Simulation summary

At the HSE06 level, InGa2Al2P5 (Cm) shows a unit cell volume of 428.0 Å³ and a number of formula units Z of 2.
At the PBE+D3(BJ) level, GaS (P-6m2, hexagonal) shows a unit cell volume (Z = 4) of 171.1 Å³ and a volume per atom of 21.39 Å³.